Simulation summary

Calculations on MgCdO2 in R3m with DFT-r2SCAN yield an energy above the convex hull of 153 meV/atom, a cohesive energy of 4.08 eV atom⁻¹ and a density of 5.02 g/cm³.

Calculations on the gold bismuth phosphide Au2BiP2 in C2/m with DFT-r2SCAN yield an energy above the convex hull of 21 meV/atom, a cohesive energy of 3.29 eV atom⁻¹, a density of 9.89 g/cm³ and a spin-orbit-corrected formation energy per atom of -0.086 eV atom⁻¹.

Calculations on C12H8Cl2FeO4S8 in P-1 with r2SCAN+rVV10 yield an energy above the convex hull of 231 meV/atom, a cohesive energy of 4.67 eV atom⁻¹ and a density of 2.04 g/cm³.

Calculations on Be4H7Br in Pmn21 with DFT-r2SCAN yield an energy above the convex hull of 37 meV/atom, a cohesive energy of 2.93 eV atom⁻¹ and a density of 1.67 g/cm³.

With r2SCAN+rVV10, we obtain for Mg(CH2N5)2·4H2O in P-1 an energy above the convex hull of 137 meV/atom, a cohesive energy of 4.16 eV atom⁻¹ and a density of 1.79 g/cm³.

With DFT-r2SCAN, we obtain for the mercury titanium molybdenum oxide HgTiMoO6 in P3 an energy above the convex hull of 71 meV/atom, a cohesive energy of 5.18 eV atom⁻¹, a density of 6.52 g/cm³ and a spin-orbit-corrected formation energy per atom of -2.084 eV atom⁻¹.

With r2SCAN+rVV10, we obtain for the gadolinium terbium chloride GdTbCl6 in C2 (remark: 4f levels left out) an energy above the convex hull of 58 meV/atom, a density of 3.60 g/cm³ and a net magnetisation (Tb-4f moments not included) of 7 μB per formula unit.

Experiment gives CrO3 (Ama2) a cohesive energy of 1733.6 kJ/mol, or 4.4919 eV per atom (298 K). Experiment gives CrO3 (orthorhombic, Ama2) a density of 2.82 g/cm³ (X-ray). Calculations on chromium trioxide in C2/c with r2SCAN+rVV10 yield an energy above the convex hull of 55 meV/atom, a cohesive energy of 4.72 eV atom⁻¹ and a density of 2.92 g/cm³.

Calculations on K6ICl5 in C2/m with r2SCAN+rVV10 yield an energy above the convex hull of 17 meV/atom, a cohesive energy of 3.30 eV atom⁻¹, a density of 2.30 g/cm³ and a spin-orbit-corrected formation energy per atom of -2.169 eV atom⁻¹.

With r2SCAN+rVV10, we obtain for Ca2TeI2 in R-3m an energy above the convex hull of 1 meV/atom, a cohesive energy of 3.85 eV atom⁻¹, a density of 4.15 g/cm³ and a spin-orbit-corrected formation energy per atom of -1.864 eV atom⁻¹.

Calculations on K2RhCl2F4 in I4/mmm with DFT-r2SCAN yield an energy above the convex hull of 28 meV/atom, a cohesive energy of 3.56 eV atom⁻¹ and a density of 3.13 g/cm³.

With DFT-r2SCAN, we obtain for the plutonium fluoride Pu2F5 in C2/c an energy above the convex hull of 30 meV/atom, a cohesive energy of 5.52 eV atom⁻¹, a density of 9.41 g/cm³ and a spin-orbit-corrected formation energy per atom of -3.896 eV atom⁻¹.